r2SCAN+U predicts that Cu₃Co₉O₁₆ (C222) has a formation energy relative to the convex hull of 5 meV atom⁻¹ and a calculated density of 6.23 g/cm^3.